{"compound": "ternary skutterudite Rh2Ge3S3", "method": "r²SCAN", "r2SCAN gap without SOC [eV]": 0.76}
{"compound": "monoclinic Tl2UBr4F2", "space_group": "C2/m, monoclinic", "method": "r2SCAN+U", "effective valence band density of states (300 K) [cm⁻³]": 1.9e+20, "energy separation to the next valence band of the same spin [eV]": 0.15, "separation of the valence-band edges of the two spin channels [eV]": 1.02}
{"compound": "monoclinic K3YPu2Se6", "space_group": "C2/m, monoclinic", "method": "r2SCAN+rVV10", "energy above the hull (EAH) [meV/atom]": 1, "E_coh per atom [eV per atom]": 4.47, "theoretical density [g/cc]": 5.47, "DFT+SOC formation energy [eV per atom]": -1.896}
{"compound": "cubic SrGeBr6", "space_group": "Fm-3m, cubic", "method": "SOGGA", "E_form [eV per atom]": -1.0}
{"compound": "orthorhombic AgFeF4", "space_group": "Cmcm, orthorhombic", "method": "r2SCAN+U", "elastic constant C44 [GPa]": 7.3, "elastic constant C55 [GPa]": 20.0, "elastic constant C66 [GPa]": 18.4}
{"compound": "monoclinic K3Li2Cu3Ti4O12", "space_group": "C2/m, monoclinic", "method": "r2SCAN+U", "V/N [Å³ per atom]": 12}
{"compound": "half-Heusler LaPdBi", "system": "negative charge carriers (e⁻)", "method": "HSE06 with spin–orbit coupling", "thermopower at 600 K for a doping level of 1e+18 cm⁻³ [μV/K]": -1, "thermopower at 600 K for a doping level of 1e+19 cm⁻³ [μV/K]": -204, "thermopower at 600 K for a doping level of 1e+20 cm⁻³ [μV/K]": -260, "thermopower at 600 K for a doping level of 1e+21 cm⁻³ [μV/K]": -87}
{"compound": "Cu3AsSeS3", "space_group": "Cm", "system": "electrons", "method": "HSE06 with spin–orbit coupling", "thermopower at 600 K for a doping level of 1e+18 cm⁻³ [μV/K]": -209, "thermopower at 600 K for a doping level of 1e+19 cm⁻³ [μV/K]": -292, "thermopower at 600 K for a doping level of 1e+20 cm⁻³ [μV/K]": -149, "thermopower at 600 K for a doping level of 1e+21 cm⁻³ [μV/K]": -58}
{"compound": "orthorhombic La2(CN2)NCl", "space_group": "Cmmm, orthorhombic", "method": "r²SCAN", "mean atoms-in-molecules (AIM) basin volume for La [Å³]": 20.4, "mean atoms-in-molecules (AIM) basin volume for C [Å³]": 6.8, "mean atoms-in-molecules (AIM) basin volume for N [Å³]": 16.7, "mean atoms-in-molecules (AIM) basin volume for Cl [Å³]": 30.0}
{"compound": "amorphous In35Sn33Zn32 oxide", "method": "r2SCAN with HSE06's shift", "remark": "a learned potential made the glass", "refractive index n at λ = 633 nm": 2.102}
{"compound": "monoclinic BiIn3S4", "space_group": "Cc, monoclinic", "method": "r2SCAN+rVV10", "electron effective mass m_n* (density of states) [m_0]": 0.25, "effective density of states in the conduction band at 300 K [cm⁻³]": 3.1e+18, "CB1–CB2 separation [eV]": 1.27, "hole effective mass m_p* [m_0]": 1.7, "effective hole mass for density of states calculations [m_0]": 3.3, "effective valence band density of states (300 K) [cm⁻³]": 1.5e+20}
{"compound": "monoclinic K2C2O4·H2O", "space_group": "C2/c, monoclinic", "system": "negative charge carriers (e⁻)", "method": "r2SCAN with spin–orbit coupling", "remark": "The electrons are so heavy that they may hop rather than move in bands, which the calculation assumes", "thermopower at 600 K for a doping level of 1e+18 cm⁻³ [μV/K]": -775, "thermopower at 600 K for a doping level of 1e+19 cm⁻³ [μV/K]": -577, "thermopower at 600 K for a doping level of 1e+20 cm⁻³ [μV/K]": -378, "thermopower at 600 K for a doping level of 1e+21 cm⁻³ [μV/K]": -174}